Calculated properties

Formula; Symmetry; System; Method; Remark; Result; lab value
LaInSb; No. 129; -; r2SCAN+rVV10; -; "calculated density 6.47 g cm⁻³; signed distance to the hull of all other phases (positive above) 44 meV/atom; cohesive energy 4.19 eV atom⁻¹; electronic density of states at the Fermi level N(E_F) 0.26 per eV per atom"; -
Mn2CoPo3; I-4m2; -; DFT (r2SCAN); -; "calculated density 6.71 g cm⁻³; cohesive energy 3.03 eV atom⁻¹"; -
La₂RuCu₃; No. 166; -; DFT (r2SCAN); -; "calculated density 8.752 g cm⁻³; mean NN distance 2.768 Å; lattice constant a 5.180 Å; c-axis length 13.95 Å; average Cu-site bond length (6 nearest neighbors) 2.648 Å"; -
Ni₂In₃; No. 164; -; DFT (r2SCAN); -; "calculated density 8.72 g cm⁻³; signed distance to the hull of all other phases (positive above) -20 meV/atom; cohesive energy 3.52 eV atom⁻¹; electronic density of states at the Fermi level N(E_F) 0.31 per eV per atom"; -
Ga₂GeO₅; No. 15; -; DFT (r2SCAN); -; "calculated density 6.20 g cm⁻³; signed distance to the hull of all other phases (positive above) 27 meV/atom; cohesive energy 4.89 eV atom⁻¹"; Ga2GeO5 (Pnnm): density = 4.98 g/cm³
chalcopyrite MgGeAs₂; -; -; vdW-DF-cx; -; "calculated density 4.14 g cm⁻³; signed distance to the hull of all other phases (positive above) 35 meV/atom"; -
amorphous Se₆₅Ge₂₁S₈P₆; -; -; r2SCAN+rVV10; a learned potential made the glass; "mass density (ρ) 3.926 g cm⁻³; Young's modulus 14.103 GPa; average coordination number Z 2.483; mean bond length ⟨d⟩ 2.345 Å; per-atom formation energy -0.130 eV atom⁻¹"; -
CuZr₄Sn₃Te₄; No. 111; -; DFT-PBEsol; -; "calculated density 7.93 g cm⁻³; signed distance to the hull of all other phases (positive above) 40 meV/atom; electronic density of states at the Fermi level N(E_F) 0.44 per eV per atom"; -
MgV₂O₅; No. 63; -; r2SCAN+U+rVV10; -; "calculated density 3.42 g cm⁻³; signed distance to the hull of all other phases (positive above) 41 meV/atom"; -
amorphous ZnO-SnO₂ (33 mol% SnO₂, balance ZnO); -; -; r2SCAN+rVV10; a learned potential made the glass; "mass density (ρ) 6.112 g cm⁻³; Young's modulus 115 GPa; average cation coordination number 4.84; mean bond length ⟨d⟩ 2.028 Å; per-atom formation energy -1.66 eV atom⁻¹"; -
Pd₃₂N; No. 221; NSP calculation; DFT (r2SCAN); -; "calculated density 11.67 g cm⁻³; cohesive energy 4.07 eV atom⁻¹; electronic density of states at the Fermi level N(E_F) 1.781 per eV per atom"; -
Pd₅SiAs; No. 123; -; DFT-PBEsol; -; "calculated density 10.12 g cm⁻³; mean NN distance 2.554 Å; lattice constant a 3.902 Å; c-axis length 6.845 Å; first-shell ⟨d⟩ at the Pd site 2.692 Å"; -
Sc₂TiO₅; No. 36; -; DFT (r2SCAN); -; "calculated density 3.62 g cm⁻³; cohesive energy 7.03 eV atom⁻¹"; -
amorphous As₄₈Se₂₆Te₁₈Si₈; -; -; r2SCAN+rVV10; a learned potential made the glass; mass density (ρ) 4.59 g cm⁻³; -
β-MoSi2; P6222; -; DFT (r2SCAN); -; "calculated density 6.33 g cm⁻³; cohesive energy 5.43 eV atom⁻¹"; density = 6.29 g/cm³ (C40, hexagonal, X-ray)
Tm₂SnTe; No. 141; -; r2SCAN+rVV10; -; "calculated density 8.56 g cm⁻³; signed distance to the hull of all other phases (positive above) -8 meV/atom; electronic density of states at the Fermi level N(E_F) 0.14 per eV per atom"; -
SnGeO; Ama2; -; r2SCAN+rVV10; -; "calculated density 6.10 g cm⁻³; signed distance to the hull of all other phases (positive above) 237 meV/atom; cohesive energy 4.20 eV atom⁻¹; electronic density of states at the Fermi level N(E_F) 0.03 per eV per atom"; -
Al₂Zr₂GeO₆(BO₃)₂; No. 5; -; DFT (r2SCAN); -; "calculated density 4.70 g cm⁻³; signed distance to the hull of all other phases (positive above) 83 meV/atom; cohesive energy 6.58 eV atom⁻¹"; -
KLi3TiO4; P-1; -; DFT (r2SCAN); -; "calculated density 2.71 g cm⁻³; signed distance to the hull of all other phases (positive above) -29 meV/atom; cohesive energy 4.94 eV atom⁻¹"; -
amorphous Hf52La39Mg9 oxynitride with 35% N; -; -; r2SCAN+rVV10; a learned potential made the glass; "mass density (ρ) 7.716 g cm⁻³; Young's modulus 107.806 GPa; average cation coordination number 5.824; mean bond length ⟨d⟩ 2.279 Å; per-atom formation energy -2.918 eV atom⁻¹"; -
In₅Ga₆Sn; No. 12; -; DFT (r2SCAN); -; calculated density 6.88 g cm⁻³; -
La6Co2Pt; P-31m; -; DFT (r2SCAN); -; "calculated density 6.368 g cm⁻³; mean NN distance 2.781 Å; lattice constant a 7.162 Å; c-axis length 6.729 Å; average Pt-site bond length (6 nearest neighbors) 2.924 Å"; -
NH₄BPO₄F; No. 198; -; DFT (r2SCAN); elastically unstable; calculated density 2.15 g cm⁻³; density = 2.168 g/cm³ (cubic, X-ray density)
CaSnN2; Fd-3m; -; DFT (r2SCAN); -; "calculated density 5.95 g cm⁻³; cohesive energy 4.33 eV atom⁻¹"; -